Simulation summary

1. Ti3Rh2In3 (P-62m, no. 189): r2SCAN meta-GGA ħω_p,a 1.7 eV, ωp (E ∥ c) 3.6 eV
2. YRh4Si2 (Pnma, no. 62): GGA-PBEsol ħω_p,a 1.6 eV, Drude plasma frequency along b 2.9 eV, ωp (E ∥ c) 1.8 eV
3. Sc3RuPt2Ga3 (P-62m): r2SCAN meta-GGA plasma energy ħω_p 3.2 eV, square root of the mean-square Fermi velocity 0.34 ×10⁶ m/s, ħω_ln 14 meV, Allen–Dynes root-mean-square phonon frequency ω2 18 meV, λ⟨ω²⟩ 160 meV², λ-weighted median phonon energy 14 meV
4. CaAg (Cmcm, no. 63): r2SCAN meta-GGA plasma energy ħω_p 5.1 eV, square root of the mean-square Fermi velocity 0.62 ×10⁶ m/s, N(EF) for both spins 0.68 per eV per atom, λ 0.27, transport electron-phonon coupling constant 0.25, phonon energy at 50% of the integrated transport EPC strength λtr 9.1 meV
5. Ti5Ru4Zn (P4/mmm, no. 123): r2SCAN meta-GGA plasma energy ħω_p 2.7 eV, square root of the mean-square Fermi velocity 0.42 ×10⁶ m/s, N(EF) for both spins 0.23 per eV per atom, λ 0.13, transport electron-phonon coupling constant 0.12, phonon energy at 50% of the integrated transport EPC strength λtr 26 meV
6. HfTaN (P4/nmm, no. 129): r2SCAN meta-GGA ħω_p,a 5.1 eV, ωp (E ∥ c) 5.1 eV
7. YNi2Cu3 (P6/mmm): r2SCAN meta-GGA plasma energy ħω_p 4.1 eV, square root of the mean-square Fermi velocity 0.54 ×10⁶ m/s, N(EF) for both spins 0.31 per eV per atom, λ 0.14, transport electron-phonon coupling constant 0.13, phonon energy at 50% of the integrated transport EPC strength λtr 16 meV
8. SrIrGe3 (I4mm, no. 107): r2SCAN meta-GGA plasma energy ħω_p 4.1 eV, square root of the mean-square Fermi velocity 0.64 ×10⁶ m/s, N(EF) for both spins 0.32 per eV per atom, λ 0.43, transport electron-phonon coupling constant 0.41, phonon energy at 50% of the integrated transport EPC strength λtr 14 meV
9. tau-Co23B6: GGA-PBEsol majority-spin plasma energy 2.2 eV, density of states at the Fermi energy in the majority spin channel 0.17 per eV per atom, electron-phonon coupling strength in the majority-spin channel 0.12, λtr (majority spin) 0.12, minority-spin plasma energy 1.7 eV, minority-spin DOS at EF 0.78 per eV per atom
10. YPt2Sn (P6_3/mmc, no. 194): r2SCAN meta-GGA plasma energy ħω_p 4.8 eV, square root of the mean-square Fermi velocity 0.65 ×10⁶ m/s, ħω_ln 12 meV, Allen–Dynes root-mean-square phonon frequency ω2 14 meV, λ⟨ω²⟩ 59 meV², λ-weighted median phonon energy 11 meV
11. BaGe6 (Cmcm, no. 63): r2SCAN meta-GGA plasma energy ħω_p 4.5 eV, square root of the mean-square Fermi velocity 0.71 ×10⁶ m/s, N(EF) for both spins 0.35 per eV per atom, λ 0.66, transport electron-phonon coupling constant 0.73, phonon energy at 50% of the integrated transport EPC strength λtr 9.6 meV
12. CaLaPt2 (Amm2, no. 38): PBEsol with spin–orbit coupling ħω_p,a 4.2 eV, Drude plasma frequency along b 4.1 eV, ωp (E ∥ c) 3.5 eV
13. TmNiGe3 (Cmmm): r2SCAN meta-GGA plasma energy ħω_p 4.3 eV, square root of the mean-square Fermi velocity 0.72 ×10⁶ m/s, N(EF) for both spins 0.24 per eV per atom, λ 0.51, transport electron-phonon coupling constant 0.49, phonon energy at 50% of the integrated transport EPC strength λtr 12 meV
14. Ca3Ir4Ge4 (I-43m): r2SCAN meta-GGA plasma energy ħω_p 2.1 eV, square root of the mean-square Fermi velocity 0.21 ×10⁶ m/s, N(EF) for both spins 0.75 per eV per atom, λ 0.79, transport electron-phonon coupling constant 0.84, phonon energy at 50% of the integrated transport EPC strength λtr 14 meV
15. cubic TmH2: r2SCAN meta-GGA plasma energy ħω_p 5.1 eV, square root of the mean-square Fermi velocity 0.75 ×10⁶ m/s, ħω_ln 25 meV, Allen–Dynes root-mean-square phonon frequency ω2 68 meV, λ⟨ω²⟩ 1500 meV², λ-weighted median phonon energy 15 meV
16. La4RuRh2 (C2/m): r2SCAN meta-GGA plasma energy ħω_p 2.6 eV, square root of the mean-square Fermi velocity 0.39 ×10⁶ m/s, N(EF) for both spins 0.46 per eV per atom, λ 0.40, transport electron-phonon coupling constant 0.40, phonon energy at 50% of the integrated transport EPC strength λtr 8.7 meV
17. LaOsSi3 (I4mm, no. 107): PBEsol with spin–orbit coupling ħω_p,a 3.5 eV, ωp (E ∥ c) 4.6 eV
18. PtGe2 (Pnnm, no. 58): PBEsol with spin–orbit coupling ħω_p,a 3.8 eV, Drude plasma frequency along b 4.6 eV, ωp (E ∥ c) 3.4 eV
19. YTiNi (P4/nmm, no. 129): r2SCAN meta-GGA ħω_p,a 3.5 eV, ωp (E ∥ c) 3.0 eV
20. Zr5Sn3B (P63/mcm): r2SCAN meta-GGA plasma energy ħω_p 2.7 eV, square root of the mean-square Fermi velocity 0.34 ×10⁶ m/s, N(EF) for both spins 0.50 per eV per atom, λ 0.35, transport electron-phonon coupling constant 0.37, phonon energy at 50% of the integrated transport EPC strength λtr 16 meV
21. CaAu2 (Imma, no. 74): r2SCAN meta-GGA plasma energy ħω_p 5.4 eV, square root of the mean-square Fermi velocity 0.90 ×10⁶ m/s, N(EF) for both spins 0.31 per eV per atom, λ 0.33, transport electron-phonon coupling constant 0.32, phonon energy at 50% of the integrated transport EPC strength λtr 5.8 meV
22. Ta3W (P4/mmm): PBEsol with spin–orbit coupling ħω_p,a 7.9 eV, ωp (E ∥ c) 8.3 eV
23. Sc4Ir7Si6 (Im-3m): r2SCAN meta-GGA plasma energy ħω_p 2.7 eV, square root of the mean-square Fermi velocity 0.34 ×10⁶ m/s, ħω_ln 20 meV, Allen–Dynes root-mean-square phonon frequency ω2 26 meV, λ⟨ω²⟩ 190 meV², λ-weighted median phonon energy 19 meV